AM05 gives TaRuCoCu (Pmmm) a conventional cell volume (4 atoms) of 51.48 Å³ and a volume per atom of 12.87 Å³.
DFT-HSE06 gives Ti8Sn15TeO48 (Cmm2) a unit cell volume (144 atoms) of 1660 Å³.
PET-MAD-S 1.6 (machine-learned potential) gives AlZnScO₄ (R3m) a volume of the unit cell (hexagonal axes, Z = 3) of 237.9 Å³ and a volume per atom of 11.33 Å³.
PBE+U predicts that Ca3FeGaO6 (R-3c) has a conventional cell volume (hexagonal axes) of 797.9 Å³ and a number of atoms in the cell of 66.
DFT (LDA) gives ZnCa₃O₄ (Cmmm) a conventional cell volume of 194.1 Å³, a number of formula units Z of 2 and a volume per atom of 12.13 Å³.
DFT-PBEsol predicts that VNb₃C₃ (R3m) has a cell volume V (hexagonal axes, 21 atoms) of 243.5 Å³.
r2SCAN+U predicts that In₃Fe₃CoO₁₀ (R3m) has a volume of the unit cell (hexagonal axes, 51 atoms) of 604.4 Å³.
MACE-MPA-0 (machine-learned potential) gives Al₄Co₅ (I4/mmm) a volume of the conventional unit cell of 218.5 Å³, a number of formula units Z of 2 and a volume per atom of 12.14 Å³.
DFT (LDA) predicts that BaMg2O3 (Immm) has a cell volume (Z = 2) of 152.4 Å³.
vdW-DF2 gives Sc₂SeS₂ (Pm) a cell volume V (10 atoms) of 243.4 Å³.
PBE+D3(BJ) predicts that Ge2S3Se (P3m1) has a unit cell volume of 120.6 Å³ and a number of formula units Z of 1.
DFT-PBEsol predicts that Sn₂Pb₂Au (Aea2) has a unit cell volume (20 atoms) of 540.6 Å³.